First-principles data

* BiIn2Te3 (bismuth indium telluride) in Immm, #71, interstitial Br: DFT (r2SCAN) excess volume of the cell with one added Br atom over the pristine cell 77.7 Å3, Δμ_tot of the cell upon incorporation of a single Br atom 0.00 μB